{"formula": "tetragonal CuZn2GaS4", "sg": "I-42m, no. 121", "xc": "r2SCAN", "one-dimensional rms displacement of Cu atoms at 298 K [Å]": 0.117, "one-dimensional rms displacement of Zn atoms at 298 K [Å]": 0.101, "one-dimensional rms displacement of Ga atoms at 298 K [Å]": 0.089, "one-dimensional rms displacement of S atoms at 298 K [Å]": 0.088}
{"formula": "zinc-blende MgSe", "sg": "F-43m", "xc": "r2SCAN+rVV10", "one-dimensional rms displacement of Mg atoms at 298 K [Å]": 0.123, "one-dimensional rms displacement of Se atoms at 298 K [Å]": 0.115}
{"formula": "Ba3YScS6", "sg": "R-3c", "xc": "r2SCAN+rVV10", "one-dimensional rms displacement of Ba atoms at 298 K [Å]": 0.095, "one-dimensional rms displacement of Y atoms at 298 K [Å]": 0.083, "one-dimensional rms displacement of Sc atoms at 298 K [Å]": 0.084, "one-dimensional rms displacement of S atoms at 298 K [Å]": 0.095}
{"formula": "BaSr2Te3", "sg": "P-3m1", "xc": "r2SCAN+rVV10", "one-dimensional rms displacement of Ba atoms at 298 K [Å]": 0.108, "one-dimensional rms displacement of Sr atoms at 298 K [Å]": 0.109, "one-dimensional rms displacement of Te atoms at 298 K [Å]": 0.107}
{"formula": "trigonal LaMgCuP2", "sg": "P3m1, no. 156", "xc": "r2SCAN", "one-dimensional rms displacement of La atoms at 298 K [Å]": 0.077, "one-dimensional rms displacement of Mg atoms at 298 K [Å]": 0.092, "one-dimensional rms displacement of Cu atoms at 298 K [Å]": 0.121, "one-dimensional rms displacement of P atoms at 298 K [Å]": 0.081}
{"formula": "double perovskite NaLa2TaO6", "xc": "r2SCAN", "one-dimensional rms displacement of Na atoms at 298 K [Å]": 0.092, "one-dimensional rms displacement of La atoms at 298 K [Å]": 0.080, "one-dimensional rms displacement of Ta atoms at 298 K [Å]": 0.065, "one-dimensional rms displacement of O atoms at 298 K [Å]": 0.094}
{"formula": "monoclinic MnPtPaO6", "sg": "C2/c, no. 15", "xc": "r2SCAN", "one-dimensional rms displacement of Mn atoms at 298 K [Å]": 0.070, "one-dimensional rms displacement of Pt atoms at 298 K [Å]": 0.057, "one-dimensional rms displacement of Pa atoms at 298 K [Å]": 0.069, "one-dimensional rms displacement of O atoms at 298 K [Å]": 0.081}
{"formula": "CsBrF", "sg": "I4/mmm", "xc": "r2SCAN+rVV10", "one-dimensional rms displacement of Cs atoms at 298 K [Å]": 0.157, "one-dimensional rms displacement of Br atoms at 298 K [Å]": 0.163, "one-dimensional rms displacement of F atoms at 298 K [Å]": 0.170}
{"formula": "cubic ordered Cd0.125Zn0.875Se", "sg": "F-43m, no. 216", "xc": "r2SCAN", "one-dimensional rms displacement of Cd atoms at 298 K [Å]": 0.126, "one-dimensional rms displacement of Zn atoms at 298 K [Å]": 0.116, "one-dimensional rms displacement of Se atoms at 298 K [Å]": 0.101}
{"formula": "B3 BeS", "xc": "r2SCAN", "one-dimensional rms displacement of Be atoms at 298 K [Å]": 0.084, "one-dimensional rms displacement of S atoms at 298 K [Å]": 0.070}
{"formula": "tetragonal ordered Hf0.8Ti0.2C", "sg": "I4/m, no. 87", "xc": "r2SCAN", "one-dimensional rms displacement of Hf atoms at 298 K [Å]": 0.046, "one-dimensional rms displacement of Ti atoms at 298 K [Å]": 0.057, "one-dimensional rms displacement of C atoms at 298 K [Å]": 0.059}
{"formula": "MnGe(BO3)2", "sg": "R-3", "xc": "r2SCAN+U", "one-dimensional rms displacement of Mn atoms at 298 K [Å]": 0.075, "one-dimensional rms displacement of Ge atoms at 298 K [Å]": 0.056, "one-dimensional rms displacement of B atoms at 298 K [Å]": 0.065, "one-dimensional rms displacement of O atoms at 298 K [Å]": 0.070}
{"formula": "orthorhombic Ba3NbAs3O", "sg": "Pnma, no. 62", "xc": "r2SCAN+rVV10", "one-dimensional rms displacement of Ba atoms at 298 K [Å]": 0.111, "one-dimensional rms displacement of Nb atoms at 298 K [Å]": 0.091, "one-dimensional rms displacement of As atoms at 298 K [Å]": 0.115, "one-dimensional rms displacement of O atoms at 298 K [Å]": 0.106}
{"formula": "cubic Ta4Ni2C", "sg": "Fd-3m, no. 227", "xc": "r2SCAN", "one-dimensional rms displacement of Ta atoms at 298 K [Å]": 0.058, "one-dimensional rms displacement of Ni atoms at 298 K [Å]": 0.071, "one-dimensional rms displacement of C atoms at 298 K [Å]": 0.060}
{"formula": "tetragonal Fe7Co", "sg": "P4/mmm, no. 123", "xc": "r2SCAN", "one-dimensional rms displacement of Fe atoms at 298 K [Å]": 0.065, "one-dimensional rms displacement of Co atoms at 298 K [Å]": 0.063}
{"formula": "Ba2Cd2As3", "sg": "C2/m", "xc": "r2SCAN+rVV10", "one-dimensional rms displacement of Ba atoms at 298 K [Å]": 0.101, "one-dimensional rms displacement of Cd atoms at 298 K [Å]": 0.112, "one-dimensional rms displacement of As atoms at 298 K [Å]": 0.098}